amorphous SiO2/largely crystalline HfO2 with a mixed oxide layer of 50% Sr and 50% Y
functional: r2SCAN with HSE06's opening
remark: a learned potential made the glass
calculated slab gap: 4.826 eV